Simulation summary

| Compound | Space group | System | Theory | Remark | Result |
|---|---|---|---|---|---|
| SrPt2ZnSi2 | P-3m1 | - | DFT (r2SCAN) | - | density of states at the Fermi level 0.28 per eV per atom |
| Tl2Co3AcF12 | R-3 | - | r2SCAN+U | - | enthalpy of formation -2.71 eV atom⁻¹ |
| lacunar spinel GaNb4Se8 | - | neutral point defect v_Ga, Ga-rich growth conditions | DFT (r2SCAN) | Another defect let the crystal relax to a form that is 10 meV per atom lower, so the crystal is unstable at 0 K | formation energy before relaxation 1.99 eV |
| Pb4TiGe3O12 | R3m | - | DFT (r2SCAN) | - | cell volume per atom 16.9 Å³/atom |
| ReP | No. 187 | - | DFT (r2SCAN) | - | cell volume per atom 14.2 Å³/atom |
| TlLa3O6 | No. 206 | - | hybrid DFT (HSE06) | - | computed bandgap energy 2.35 eV |
| Ag3PdAl3 | No. 107 | - | EAM (force field) | - | cell volume per atom 17.1 Å³/atom |
| Pd2PtBi | No. 51 | - | r2SCAN+rVV10 | - | density 14.90 g/cm³; energy above the convex hull of competing phases 32 meV per atom; atomization energy per atom 4.57 eV atom⁻¹; density of states at the Fermi level 0.40 per eV per atom |
| Th2Au | I4/mcm | (101) surface, ending in Th over Au | DFT (r2SCAN) | - | tensile surface stress τ averaged over in-plane directions 1.5 N/m |
| Fm-3m Al(111) on Pnma CaMnO3(100) | - | - | r2SCAN+rVV10 with HSE06 band edges | this method failed a lab check: a barrier's change between two metals on one substrate | Schottky barrier height for electrons -0.457 eV; Schottky barrier height for holes 2.37 eV |
| ordered AlP0.25As0.75 | No. 12 | - | DFT (r2SCAN) | - | enthalpy of formation -0.29 eV atom⁻¹ |
| AlGaN2 | Cmmm | - | vdW-DF3-opt2 | - | computed bandgap energy 2.71 eV |